According to r2SCAN+U, Ga2CrPuO8 (Cmmm) has a formation energy of -2.2 eV atom⁻¹.